DFT results

Q: What does r2SCAN+rVV10 give for C24H18Cl2N2PdS2 (space group P-1)?
A: The electron band mass is 9.40 m_e.

Task: estimate the PBEsol result for the lithium strontium calcium arsenide Li₂SrCaAs₂ (space group P-3m1).
Answer: electron band mass 0.43 m_e

Q: What does r2SCAN+U give for the copper manganese vanadium oxide Cu₃MnV₄O₁₄ (space group P1)?
A: The electron band mass is 7.90 m_e.

Task: estimate the r2SCAN result for Cu₂C₅NH₄SCl (space group Pc).
Answer: electron band mass 2.30 m_e

Q: What does r2SCAN+U give for NiV₂O₆·4H₂O (space group C2/c)?
A: The electron band mass is 9.10 m_e.

Q: What does r2SCAN+U give for NiP2O7 (space group P-1)?
A: The electron band mass is 0.91 m_e.

Q: What does r2SCAN+U give for the rubidium lithium chromium oxide Rb₂LiCrO₄ (space group Fddd)?
A: The electron band mass is 16.00 m_e.

Task: estimate the r2SCAN+rVV10 result for the cesium gold sulfide CsAuS₃ (space group C2/c).
Answer: electron band mass 0.91 m_e

Q: What does r2SCAN+rVV10 give for the sodium calcium indium chloride Na₃CaIn₃Cl₈ (space group R-3m)?
A: The electron band mass is 0.61 m_e.

Q: What does PBEsol+D3(BJ) give for the lutetium bismuth potassium fluoride LuBiK₂F₈ (space group P4/mmm)?
A: The electron band mass is 0.63 m_e.

Task: estimate the r2SCAN result for PbHg2ZnTe4 (space group I-4) (remark: doubtful).
Answer: electron band mass 0.23 m_e

Task: estimate the PBEsol result for Ga₂Al₃As₃Sb₂ (space group Imm2).
Answer: electron band mass 0.08 m_e

Task: estimate the r2SCAN+D3(BJ)-ATM result for the barium calcium osmium oxide BaCaOsO₆ (space group P3).
Answer: electron band mass 1.38 m_e

Task: estimate the r2SCAN result for Na4P2S6 (space group C2/m).
Answer: electron band mass 0.70 m_e

Task: estimate the r2SCAN result for the radium gold fluoride RaAuF₆ (space group P-1).
Answer: electron band mass 26.00 m_e

Q: What does r2SCAN+rVV10 give for Bi2Sn2S5 (space group P-3m1)?
A: The electron band mass is 0.28 m_e.

Q: What does HSE06 give for K2TeSOF4 (space group Cm)?
A: The electron band mass is 0.93 m_e.

Q: What does PBEsol give for CaH4O2Br2 (space group C2/m)?
A: The electron band mass is 0.42 m_e.

Q: What does LDA give for Be₄Zn₂Se₅Te (space group P3m1)?
A: The electron band mass is 0.18 m_e.

Q: What does r2SCAN+rVV10 give for the cesium silver neptunium selenide CsAgNpSe₃ (space group Cmcm)?
A: The electron band mass is 4.40 m_e.

Task: estimate the r2SCAN+D3(BJ) result for C26H34N4 (space group P-1) (at 2 GPa).
Answer: electron band mass 1.69 m_e

Task: estimate the r2SCAN+rVV10 result for FrGeAt₃ (space group R3m).
Answer: electron band mass 0.23 m_e

Q: What does r2SCAN give for CaP2O6 (space group C2/c)?
A: The electron band mass is 0.54 m_e.

Q: What does r2SCAN give for the copper molybdenum oxide CuMoO₄ (space group P-1)?
A: The electron band mass is 13.00 m_e.

Task: estimate the r2SCAN+rVV10 result for TlPbSCl (space group P3m1).
Answer: electron band mass 0.32 m_e

Task: estimate the PBEsol result for C₂H₆Cl₂SO (space group P2₁) (remark: doubtful).
Answer: electron band mass 3.08 m_e

Task: estimate the PBEsol result for Cs₂SnGeI₆ (space group R3m) (SL with (m, n) = (2, 2)) (remark: doubtful: the gap is so narrow that the bands may be inverted).
Answer: electron band mass 0.09 m_e

Task: estimate the r2SCAN+U result for hexagonal RbNiF₃.
Answer: electron band mass 6.20 m_e

Q: What does SCAN+rVV10 give for AlGa3Se2S2 (space group Pm)?
A: The electron band mass is 0.32 m_e.

Task: estimate the TM result for MgB₂GeO₆ (space group R-3).
Answer: electron band mass 1.05 m_e

Task: estimate the r2SCAN result for the calcium zinc rhodium oxide Ca₂ZnRhO₆ (space group C2/m).
Answer: electron band mass 2.00 m_e

Task: estimate the MS-PBEl result for the rubidium potassium sodium phosphide RbKNaP (space group P6₃mc).
Answer: electron band mass 0.17 m_e